Formula & Space group & Case & Theory & Remark & Result \\
\hline
Cu2TeCl6 & R-3 & - & rVV10 & - & minimum optical phonon frequency ω_min at the Γ point (imaginary modes negative) 56.44 cm^-1 \\
C₄CaY & Cmmm & - & PBEsol & - & minimum optical phonon frequency ω_min at the Γ point (imaginary modes negative) 95.28 cm^-1 \\
AsLi₂Tl & Fm3̄m & - & LDA & - & minimum optical phonon frequency ω_min at the Γ point (imaginary modes negative) 38.39 cm^-1 \\
SrCaMg4Al2Sn2 & Amm2 & - & PBEsol & - & minimum optical phonon frequency ω_min at the Γ point (imaginary modes negative) 64.15 cm^-1 \\
AgCdInSe₃ & Cm & - & PBEsol & - & minimum optical phonon frequency ω_min at the Γ point (imaginary modes negative) 28.05 cm^-1 \\
Ta2CoNi3 & R-3m & - & r2SCAN & - & minimum optical phonon frequency ω_min at the Γ point (imaginary modes negative) 46.37 cm^-1 \\
CoPtW₂ & Pmm2 & - & PBEsol & - & minimum optical phonon frequency ω_min at the Γ point (imaginary modes negative) 94.49 cm^-1; total EPC strength λ 0.251; average distance an electron travels between collisions at 300 K 9.123 nm \\
ordered Cs₀.₅K₀.₅HS & Pm & +1% biaxial strain parallel to (100) & r2SCAN & - & minimum optical phonon frequency ω_min at the Γ point (imaginary modes negative) 37.02 cm^-1; mean electronic dielectric constant ε∞ 2.681; mean long-wavelength refractive index 1.637 \\
CuIK₂ & Cmcm & - & SG4 & - & minimum optical phonon frequency ω_min at the Γ point (imaginary modes negative) 18.51 cm^-1 \\
CaGeIn₂ & Fm3̄m & - & PBEsol & - & minimum optical phonon frequency ω_min at the Γ point (imaginary modes negative) 86.81 cm^-1 \\
CoCuPt₂ & Pmmm & - & LDA & - & minimum optical phonon frequency ω_min at the Γ point (imaginary modes negative) 88.86 cm^-1 \\
K2CaGeO4 & I-4 & - & r2SCAN+D3(BJ) & - & minimum optical phonon frequency ω_min at the Γ point (imaginary modes negative) 67.34 cm^-1; mean electronic dielectric constant ε∞ 2.712; mean long-wavelength refractive index 1.647; optical anisotropy Δn (ne − no) -0.026 \\
GaMnNi & I4mm & - & r2SCAN & doubtful & minimum optical phonon frequency ω_min at the Γ point (imaginary modes negative) 173.1 cm^-1 \\
Al₂B₃N₅ & Imm2 & -1% biaxial strain parallel to (001) & r2SCAN & - & minimum optical phonon frequency ω_min at the Γ point (imaginary modes negative) 254.8 cm^-1; average κL at 300 K 111.1 W m-1 K-1; directionally averaged lattice thermal conductivity at 300 K without isotope scattering 115.7 W m-1 K-1 \\
Al5P4Sb & R3m & - & GFN1-xTB (tight binding) & - & minimum optical phonon frequency ω_min at the Γ point (imaginary modes negative) 18.64 cm^-1 \\
Ba2SrSc & F-43m & - & PBEsol & - & minimum optical phonon frequency ω_min at the Γ point (imaginary modes negative) 75.76 cm^-1; total EPC strength λ 0.406; average distance an electron travels between collisions at 300 K 3.215 nm \\